Compound	Space group	Case	Theory	Result
rhombohedral WTa4	R-3m, rhombohedral	under uniaxial strain of -3% in the [11-20] direction	EAM (force field)	atomic volume 17.3 Å3/atom
cubic SnCu4Sc	F-43m, cubic	-	r²SCAN	atomic volume 14.6 Å3/atom
Ga2AlP2As	Pmm2	-	r2SCAN50	calculated min. direct gap 4.218 eV
cubic ZrAu3NaSe4	P-43m, cubic	-	r2SCAN+rVV10	first-neighbor distance r(Zr–Se) 2.56 Å; first-neighbor distance r(Au–Se) 2.64 Å; first-neighbor distance r(Na–Se) 2.80 Å